Calculated properties

Within PET-OMat-S (machine-learned potential), YHfPt4Ga2 (P-6m2) is found to have a volume per atom of 18.2 Å³/atom. rhombohedral MnTe6O13 (R-3) (temperature: 300 K) was studied in r²SCAN+U, where its lattice thermal conductivity along the a axis within a single 100 nm grain equals 1.3 W/(m K), its κ_L along b in a single 100 nm grain equals 1.3 W/(m K) and its intragranular κ_lat along the c axis (grain size 100 nm) equals 0.98 W/(m K). Within r²SCAN with HSE06 band edges, a native O interstitial in orthorhombic Ga6Ca5O14 (Cmc21) is found to have an unpaired-electron count n_unp at a net charge of +2 of 0.00, an unpaired-electron count n_unp at a net charge of +1 of 1, an unpaired-electron count n_unp at a net charge of 0 of 0.00, an unpaired-electron count n_unp at a net charge of -1 of 1 and an unpaired-electron count n_unp at a net charge of -2 of 0.00. the trigonal MnKSbI6(11-20) surface (P312) (11.3 Å thick film) was studied in r²SCAN, where its valence band maximum below the vacuum level equals 6.15 eV. tetragonal Ru2ThGeSi (I4mm) was studied in r²SCAN, where its EFG tensor eigenvalue V_zz for Si equals 3.02 ×10²¹ V/m² and its electric field gradient asymmetry η at the silicon nucleus equals 0.00. Within r²SCAN+rVV10, monoclinic PtBa6P2 (C2/m) is found to have an electric field gradient asymmetry η at the phosphorus nucleus of 0.14. orthorhombic Al3Cu2FeZrHf2 (Amm2) was studied in r²SCAN, where its average QTAIM atomic volume of Hf equals 15.1 Å³, its average QTAIM atomic volume of Zr equals 14.9 Å³, its average QTAIM atomic volume of Fe equals 24.7 Å³, its average QTAIM atomic volume of Cu equals 22.0 Å³ and its average QTAIM atomic volume of Al equals 10.5 Å³. orthorhombic SrSF (Cmce) (temperature: 300 K) was studied in r²SCAN, where its median mean free path of heat carriers equals 21 nm, its median group velocity of heat-carrying phonons equals 2.6 km s⁻¹ and its median lifetime of heat-carrying phonons equals 6.9 ps. amorphous Hf0.9Mg0.1O1.9 on 4H-SiC was studied in r²SCAN with hybrid band edges (remark: a learned potential made the glass), where its VBM of 4H-SiC relative to Hf0.9Mg0.1O1.9 equals 2.11 eV. Within r²SCAN, the tetragonal Be2NiCo(221) surface (P4/mmm) (spin-restricted) is found to have a work function of 4.58 eV. Within r²SCAN, tetragonal PdTi3N (I4/mcm) is found to have a 3d-projected local density of states at the Fermi level per eV per titanium atom of 0.71, a 4d-projected local density of states at the Fermi level per eV per palladium atom of 0.21 and a 2p-projected local density of states at the Fermi level per eV per nitrogen atom of 0.030. rhombohedral Ru3Zr2Sb2 (R3m) was studied in r²SCAN+SOC (remark: The undoped crystal's own electrons and holes change the coefficient by 10 μV/K or more up to 10¹⁸ per cm³ at 600 K and up to 10¹⁹ at 900 K, and the second set's often at heavier doping and lower temperature too. Those values hang on the gap, and on giving electrons and holes the same relaxation time. HSE06 gives these bands a gap of 1.15 eV), where its σ_aa/τ at zero doping and T = 600 K equals 0.020 ×10¹⁸ per Ω m s, its σ_aa/τ at zero doping and T = 900 K equals 0.38 ×10¹⁸ per Ω m s, its intrinsic electrical conductivity in the c direction divided by the relaxation time at 600 K equals 0.016 ×10¹⁸ per Ω m s and its intrinsic electrical conductivity in the c direction divided by the relaxation time at 900 K equals 0.29 ×10¹⁸ per Ω m s. N-site P in tetragonal Nb8CN4 (P4/mmm) (25% P doping) was studied in HSE06, where its average DOS within approximately ±0.4 eV of the Fermi level equals 0.425 states/eV per atom. Within r²SCAN+U, triclinic Cu2MgMn4P6O24 (P1) is found to have a width of the fully spin-polarized energy window below the VBM of 0.40 eV and a spin splitting between the conduction band edges of 2.33 eV. Within HSE06+SOC, conduction electrons in triclinic SrPF7 (P-1) is found to have a thermopower at 900 K for a doping level of 1e+18 cm⁻³ of -569 uV/K, a thermopower at 900 K for a doping level of 1e+19 cm⁻³ of -372 uV/K and a thermopower at 900 K for a doping level of 1e+20 cm⁻³ of -185 uV/K. trigonal Sn3As2S6 (P-3) was studied in r²SCAN+rVV10, where its K_0 equals 37 GPa.